First-principles data

## 2H-aluminium nitride, +3.38% shear, axes [0001] and [11-20]
r²SCAN+D3(BJ) results
softest optical mode frequency at q = 0 (negative if unstable): 248.9 1/cm
mean electronic dielectric constant ε∞: 4.192
orientationally averaged refractive index in the long-wavelength limit: 2.047
expt.: unstrained AlN (P63mc): electronic permittivity = 4.6, refractive index = 2.2

## GeBi2Se4 (R-3m), at 0.5 GPa
rVV10 results
softest optical mode frequency at q = 0 (negative if unstable): 19.36 1/cm

## Ag2Au (C2/m), -2.25% biaxial strain in (001), no Poisson relaxation
PBEsol results
softest optical mode frequency at q = 0 (negative if unstable): 56.24 1/cm

## Co3WTi4 (P4/mmm)
HSE12 results
softest optical mode frequency at q = 0 (negative if unstable): 82.43 1/cm

## SrBa2S3 (P-3m1)
rev-vdW-DF2 results
softest optical mode frequency at q = 0 (negative if unstable): 68.55 1/cm

## ordered Sc0.25In0.5Al0.25N (Pmm2)
PBEsol results
softest optical mode frequency at q = 0 (negative if unstable): -145.5 1/cm

## In2BNSb2 (Cm)
r²SCAN results
softest optical mode frequency at q = 0 (negative if unstable): 44.71 1/cm

## GaPdRuZr (F-43m)
PET-OMat-S (machine-learned potential) results
softest optical mode frequency at q = 0 (negative if unstable): 128.9 1/cm

## Y2VBiO8 (I-4m2)
PBEsol results
softest optical mode frequency at q = 0 (negative if unstable): 32.05 1/cm
mean electronic dielectric constant ε∞: 4.676
orientationally averaged refractive index in the long-wavelength limit: 2.162

## ordered Mg0.25Cd0.5Zn0.25O (Pmm2)
PET-MAD-S 1.6+D3(BJ) (machine-learned potential) results
softest optical mode frequency at q = 0 (negative if unstable): 58.17 1/cm
isotropic average of the lattice thermal conductivity tensor at room temperature: 17.19 W m⁻¹ K⁻¹
isotropic average of the lattice thermal conductivity tensor at room temperature in the absence of isotopic disorder: 18.13 W m⁻¹ K⁻¹

## GaPd2Zr (Fm-3m)
LDA results
softest optical mode frequency at q = 0 (negative if unstable): 77.01 1/cm

## Ba2AuSb (Fm-3m)
GAM results
softest optical mode frequency at q = 0 (negative if unstable): 45.50 1/cm

## CaGe3S4 (Pm), (010)-plane biaxial strain: -1.2%
rVV10 results
softest optical mode frequency at q = 0 (negative if unstable): 32.41 1/cm

## SnZnMg4 (P4/mmm)
PET-OMAD-S (machine-learned potential) results
softest optical mode frequency at q = 0 (negative if unstable): 79.72 1/cm

## Sr2CaRuO6 (I4/m)
r²SCAN results
softest optical mode frequency at q = 0 (negative if unstable): -33.93 1/cm

## Zn4AgInLa6 (I4/mmm), [001] axis strained uniaxially by -2.4%
PET-OMat-S (machine-learned potential) results
softest optical mode frequency at q = 0 (negative if unstable): 28.39 1/cm

## SiC (Cmmm), at 3 GPa
r²SCAN+D3(BJ) results
softest optical mode frequency at q = 0 (negative if unstable): 248.7 1/cm

## AuSi (Immm)
PBEsol results
softest optical mode frequency at q = 0 (negative if unstable): 36.48 1/cm

## BiHfAl (P4/nmm)
r²SCAN results
softest optical mode frequency at q = 0 (negative if unstable): 53.16 1/cm

## Sr2OIBr (Ima2), (100)-plane biaxial strain: -0.75%
r²SCAN results
softest optical mode frequency at q = 0 (negative if unstable): 43.34 1/cm
mean electronic dielectric constant ε∞: 3.406
orientationally averaged refractive index in the long-wavelength limit: 1.845

## ordered Cs0.5Rb0.5VN2 (F-43m), [110] axis strained uniaxially by +1%
PET-OMAD-S (machine-learned potential) results
softest optical mode frequency at q = 0 (negative if unstable): 40.58 1/cm

## W2MoGeC4 (P3m1), on the lattice of W2MoSiC4
PBEsol results
softest optical mode frequency at q = 0 (negative if unstable): 31.08 1/cm

## Hf2TiN2 (R-3m), +1.12% shear strain between [0001] and [1-100]
PBEsol results
softest optical mode frequency at q = 0 (negative if unstable): 78.21 1/cm

## L10 NiFe (P4/mmm)
PBEsol results
softest optical mode frequency at q = 0 (negative if unstable): 214.5 1/cm